{"formula": "LaAl(BO3)2", "sg": "R-3", "xc": "r2SCAN", "shear modulus μ [GPa]": 61.7, "modulus of elasticity [GPa]": 164, "Poisson ratio": 0.33, "density ρ [g cm⁻³]": 4.46, "bulk modulus [GPa]": 154, "universal anisotropy": 3.1}
{"formula": "NbNi₄P₁₆ (niobium nickel phosphide)", "sg": "C2/c", "xc": "r2SCAN", "ρ × λ (worst axis) [×10⁻¹⁶ Ω m²]": 70.7}
{"formula": "Na₅MnZr₂F₁₅ (sodium manganese zirconium fluoride)", "sg": "Cmcm", "xc": "r²SCAN+U", "bulk modulus K [GPa]": 51}
{"formula": "Pb3CdSSe3", "sg": "Imm2", "xc": "r²SCAN+rVV10", "mean atomic volume [Å³/atom]": 26.9}
{"formula": "LaVMn₂ intermetallic", "sg": "P3", "xc": "r2SCAN", "density ρ [g cm⁻³]": 6.03, "energy relative to the most stable decomposition products [meV/atom]": 50, "atomization energy per atom [eV atom⁻¹]": 3.84, "DOS(EF) [per eV per atom]": 0.57}
{"formula": "Al₂AsSb", "sg": "I4̄2d", "case": "negative charge carriers (e⁻)", "xc": "HSE06+SOC", "(S²σ/τ)_max at T = 900 K subject to abs(S) ≥ 100 μV/K [×10¹⁰ W/(m K² s)]": 57}
{"formula": "Mg₂Au₄ZnIn intermetallic", "sg": "R3̄m", "xc": "r2SCAN", "bulk modulus K [GPa]": 103}
{"formula": "LaPdP (lanthanum palladium phosphide)", "sg": "P6₃/mmc", "xc": "r2SCAN", "interband part of Im ε(ω) at a photon energy of 3 eV": 11, "interband part of Im ε(ω) at a photon energy of 5 eV": 8.4}
{"formula": "O₆SeSrZr", "sg": "P312", "xc": "MACE-MPA-0 (machine-learned potential)", "lowest q = 0 optical phonon frequency ν_opt (minus sign if imaginary) [cm-1]": 69.54}
{"formula": "hexagonal Mn₅Si₃", "sg": "P6₃/mcm", "xc": "r2SCAN", "interband part of Im ε(ω) at a photon energy of 0.5 eV": 47, "interband part of Im ε(ω) at a photon energy of 0.75 eV": 29, "interband part of Im ε(ω) at a photon energy of 1 eV": 29, "interband part of Im ε(ω) at a photon energy of 1.25 eV": 25, "interband part of Im ε(ω) at a photon energy of 1.5 eV": 24, "interband part of Im ε(ω) at a photon energy of 2 eV": 21}
{"formula": "MgFe₄Rh₅ intermetallic", "sg": "P4/mmm", "xc": "r2SCAN", "calculated E_gap [eV]": 0.00}
{"formula": "I41/amd ZrSiO4(110) on Pnma Ca2Ge(100)", "xc": "r²SCAN+rVV10", "work of separation [J m⁻²]": 0.835, "shortest nearest-neighbor distance across the interface [angstrom]": 2.24, "interfacial dipole [eV]": 1.28}
{"formula": "AlBeN₄PZn", "sg": "Pna2₁", "xc": "r2SCAN", "density ρ [g cm⁻³]": 4.17, "energy relative to the most stable decomposition products [meV/atom]": -18, "atomization energy per atom [eV atom⁻¹]": 4.99}
{"formula": "MgAg₆Au₅ intermetallic", "sg": "C2/m", "xc": "r2SCAN", "formation energy [eV atom⁻¹]": -0.14}
{"formula": "Cu2GaAlS4", "sg": "I-42m", "case": "holes", "xc": "r²SCAN+SOC", "absolute Seebeck coefficient S(T = 900 K) at doping level N = 1e+18 cm⁻³ [uV/K]": 754, "absolute Seebeck coefficient S(T = 900 K) at doping level N = 1e+19 cm⁻³ [uV/K]": 561, "absolute Seebeck coefficient S(T = 900 K) at doping level N = 1e+20 cm⁻³ [uV/K]": 365, "absolute Seebeck coefficient S(T = 900 K) at doping level N = 1e+21 cm⁻³ [uV/K]": 190}
{"formula": "CaY₃Se₄ (calcium yttrium selenide)", "sg": "I4/mmm", "xc": "r2SCAN", "calculated E_gap [eV]": 0.00}
{"formula": "Mg₂Ag₆In intermetallic", "sg": "P4₂/mnm", "xc": "r2SCAN", "average Mg Bader charge [e]": 1.57, "average Ag Bader charge [e]": -0.52, "average In Bader charge [e]": -0.04}
{"formula": "NbCoRhPd", "sg": "Pmmm", "xc": "r2SCAN", "ρ × λ (worst axis) [×10⁻¹⁶ Ω m²]": 39.7}
{"formula": "ZrTi₂Rh₃ intermetallic", "sg": "P4/mmm", "xc": "r2SCAN", "magnetization [T]": 0.022, "spin polarization of the density of states at the Fermi level [%]": -4}
{"formula": "Ag7Zn3", "sg": "C2/m", "xc": "r2SCAN", "reflectivity at 450 nm [%]": 66, "reflectivity at 550 nm [%]": 79, "reflectivity at 633 nm [%]": 90, "reflectivity at 650 nm [%]": 91}
{"formula": "Sr3Cu4Zn4", "sg": "Immm", "xc": "r2SCAN", "bare intraband plasma frequency ħω_p [eV]": 4.85, "minimum principal-axis bare plasma energy ħω_p,min [eV]": 4.58, "energy of the lowest plasmon mode [eV]": 10.82, "negative of the ratio of the real to the imaginary part of the permittivity at 633 nm": 1.3, "solar absorptance αs (opaque) [%]": 27, "light transmittance τv of a 10 nm layer [%]": 38}
{"formula": "W2MoTe4Se2", "sg": "P3m1", "xc": "r²SCAN+SOC", "remark": "The undoped crystal's own electrons and holes change the coefficient by 10 μV/K or more up to 10¹⁸ per cm³ at 300 K, up to 10¹⁹ at 600 K and up to 10²⁰ at 900 K, and the second set's often at heavier doping and lower temperature too. Those values, of which some even have their sign reversed, hang on the gap, and on giving electrons and holes the same relaxation time. r2SCAN usually makes a gap too narrow. HSE06 gives these bands a gap of 0.38 eV", "intrinsic a-axis conductivity per unit relaxation time (σa/τ) at T = 300 K [×10¹⁸ per Ω m s]": 0.050, "intrinsic a-axis conductivity per unit relaxation time (σa/τ) at T = 600 K [×10¹⁸ per Ω m s]": 0.78, "intrinsic a-axis conductivity per unit relaxation time (σa/τ) at T = 900 K [×10¹⁸ per Ω m s]": 2.3}
{"formula": "Ca₆S₅Se", "sg": "C2/m", "xc": "r2SCAN", "average second-order on-site IFC of Ca atoms [N/m]": 87, "average second-order on-site IFC of Se atoms [N/m]": 100, "average second-order on-site IFC of S atoms [N/m]": 90}
{"formula": "Mn₉Cu₂Al₅ intermetallic", "sg": "P4mm", "xc": "r2SCAN", "shear modulus μ [GPa]": 68, "modulus of elasticity [GPa]": 157}
{"formula": "RbNaSrCl4", "sg": "P21/m", "xc": "r²SCAN+rVV10", "absolute value of eQV_zz/h at the sodium nucleus [MHz]": 2.77, "highest nuclear quadrupole resonance frequency of sodium [MHz]": 1.41, "electric field gradient (EFG) Vzz at strontium nuclei [×10²¹ V/m²]": 5.18, "electric field gradient asymmetry η at the strontium nucleus": 0.79, "absolute value of eQV_zz/h at the strontium nucleus [MHz]": 38.2, "highest nuclear quadrupole resonance frequency of strontium [MHz]": 6.04}
{"formula": "SrCaF₄ (strontium calcium fluoride)", "sg": "R3̄m", "case": "S substitutional on F, Wyck. 6c, x/a = 0, y/b = 0, z/c = 0.13", "xc": "r²SCAN with HSE06 band edges", "remark": "further charges may be stable", "no. of unpaired e⁻ (charge +3)": 0.00, "no. of unpaired e⁻ (charge +2)": 1, "no. of unpaired e⁻ (charge +1)": 0.00, "no. of unpaired e⁻ (charge 0)": 1, "no. of unpaired e⁻ (charge -1)": 0.00}
{"formula": "CsUP3O11", "sg": "P21/c", "xc": "r2SCAN", "shear modulus μ [GPa]": 18.5, "modulus of elasticity [GPa]": 48.1, "Poisson ratio": 0.30, "density ρ [g cm⁻³]": 4.22, "bulk modulus [GPa]": 38.0, "universal anisotropy": 1.5}
{"formula": "TaPt₂Cu intermetallic", "sg": "Pmmn", "xc": "r2SCAN", "bare intraband plasma frequency ħω_p [eV]": 4.32, "minimum principal-axis bare plasma energy ħω_p,min [eV]": 3.99, "energy of the lowest plasmon mode [eV]": 14.19, "solar absorptance αs (opaque) [%]": 46, "light transmittance τv of a 10 nm layer [%]": 18, "width of the energy range where the principal components of Re ε differ in sign [eV]": 0.00}
{"formula": "RbAgYF₅ (rubidium silver yttrium fluoride)", "sg": "C2/c", "xc": "r2SCAN", "formation energy relative to the convex hull [meV/atom]": 93, "atomization energy per atom [eV atom⁻¹]": 4.72, "density ρ [g cm⁻³]": 4.16}
{"formula": "Ni2Si3", "sg": "P63/mmc", "xc": "r2SCAN", "CIELAB lightness L*": 70, "CIE a*": 5, "b* (CIELAB color)": -9, "CIELAB chroma": 10}
{"formula": "RbEuIrH₆ (rubidium europium iridium hydride)", "sg": "F4̄3m", "xc": "r2SCAN", "formation energy relative to the convex hull [meV/atom]": 10, "atomization energy per atom [eV atom⁻¹]": 3.24, "density ρ [g cm⁻³]": 5.94, "ΔHf (incl. SOC) [eV atom⁻¹]": -0.564}
{"formula": "Rb₂Li₂PuTe₄ (rubidium lithium plutonium telluride)", "sg": "C2/m", "xc": "r²SCAN+rVV10", "formation energy relative to the convex hull [meV/atom]": 12, "atomization energy per atom [eV atom⁻¹]": 3.33, "density ρ [g cm⁻³]": 5.22, "ΔHf (incl. SOC) [eV atom⁻¹]": -1.256}